At the PBE+D3(BJ) level, triclinic Bi₃As₅O₁₂ (space group P1, #1) shows a cell volume V of 328.4 Å³, a number of atoms in the cell of 20 and a volume per atom of 16.42 Å³. According to DFT-PBE, rhombohedral Li₄AgBr₅ (space group R3̄m, #166) has a cell volume V (hexagonal axes, Z = 3) of 655.5 Å³. At the vdW-DF-cx level, monoclinic CoPt₃GeSi₃ (space group Pm, #6) shows a cell volume V of 116.7 Å³, a number of formula units Z of 1 and a volume per atom of 14.59 Å³. At the DFT-r2SCAN level, tetragonal HfZrN₂ (space group P4/mmm, #123) shows a cell volume V of 47.09 Å³ and a number of atoms in the cell of 4. At the HSE12 level, VMoSi3Ge (space group Cm) shows a cell volume V of 158.2 Å³ and a number of atoms in the cell of 12. According to optB88-vdW, Li2MoO3(TeO3) (space group P21/c) has a cell volume V of 490.8 Å³ and a number of atoms in the cell of 40. At the revPBE level, 2H-AlN shows a cell volume V (4 atoms) of 42.95 Å³. According to rigid-ion Morse (force field), SnGeO4 (space group P21212) has a cell volume V of 126.6 Å³ and a number of formula units Z of 2. According to DFT-HSE06, Hg4SSe3 (space group R-3m) has a cell volume V (hexagonal axes) of 548.4 Å³ and a number of formula units Z of 3. At the DFT-r2SCAN level, rhombohedral Cd₄PbS₄Se (space group R3m, #160) shows a cell volume V (hexagonal axes) of 829.7 Å³ and a number of formula units Z of 3. At the HSE06+D3 level, portlandite Ca(OH)₂ shows a cell volume V (5 atoms) of 52.05 Å³. At the DFT (LDA) level, trigonal ZrSSe (space group P3m1, #156) shows a cell volume V of 67.15 Å³ and a number of atoms in the cell of 3. According to TM, B2 PdAl (space group Pm3̄m, #221) has a cell volume V of 28.20 Å³ and a number of atoms in the cell of 2. At the DFT-r2SCAN level, orthorhombic SrS₃ (space group Aea2, #41) shows a cell volume V of 402.9 Å³ and a number of atoms in the cell of 16. At the DFT-r2SCAN level, W4CrFePtCu (space group P-1) shows a cell volume V (Z = 10) of 1164 Å³. According to DFT-r2SCAN, tetragonal Ti₈FeAg₃ (space group P4/mmm, #123) has a cell volume V of 196.0 Å³ and a number of formula units Z of 1. At the DFT-r2SCAN level, tetragonal Sc₅Cl₄F₁₁ (space group P4/mmm, #123) shows a cell volume V (20 atoms) of 387.4 Å³ and a volume per atom of 19.37 Å³. According to MACE-MPA-0 (machine-learned potential), orthorhombic La₂SbSe (space group Imma, #74) has a cell volume V (32 atoms) of 1015 Å³. At the r2SCAN+rVV10 level, tetragonal Sn₃GeO₄ (space group I4mm, #107) shows a cell volume V of 261.2 Å³ and a number of formula units Z of 2. According to OFR2, tetragonal YScV₂O₈ (space group I4̄, #82) has a cell volume V (24 atoms) of 263.8 Å³. According to DFT-r2SCAN, NaBaHfBiO6 (space group F-43m) has a cell volume V of 570.5 Å³ and a number of atoms in the cell of 40. According to optB86b-vdW, SrNbSbS6 (space group P312) has a cell volume V (9 atoms) of 228.1 Å³. According to DFT-r2SCAN, cubic Ni₃Sb (space group Pm3̄m, #221) has a cell volume V of 50.41 Å³ and a number of atoms in the cell of 4. According to PET-MAD-S 1.6 (machine-learned potential), tetragonal BaAu₃In (space group I4mm, #107) has a cell volume V of 254.2 Å³, a number of formula units Z of 2 and a volume per atom of 25.42 Å³. According to DFT-r2SCAN, orthorhombic MnRh₅Pt₆ (space group Immm, #71) has a cell volume V of 349.0 Å³ and a number of atoms in the cell of 24. At the DFT-r2SCAN level, monoclinic Y₂Ti₂O₇ (space group C2/m, #12) shows a cell volume V of 324.3 Å³ and a number of atoms in the cell of 22. According to PET-OMat-S (machine-learned potential), trigonal Ta₆CN₂ (space group P312, #149) has a cell volume V (9 atoms) of 122.6 Å³ and a volume per atom of 13.62 Å³. At the r2SCAN0 level, BaSn2S5 (space group Pccn) shows a cell volume V (Z = 4) of 825.3 Å³. At the DFT-r2SCAN level, orthorhombic ScWB₄ (space group Cmmm, #65) shows a cell volume V of 237.6 Å³ and a number of atoms in the cell of 24. At the PET-MAD-S 1.6 (machine-learned potential) level, PbHg3Te4 (space group Pm) shows a cell volume V (8 atoms) of 305.7 Å³. At the DFT-r2SCAN level, Ta2Cu (space group Fmmm) shows a cell volume V (12 atoms) of 191.4 Å³. According to DFT-r2SCAN, TlPb7 (space group Fm-3m) has a cell volume V of 990.1 Å³, a number of formula units Z of 4 and a volume per atom of 30.94 Å³.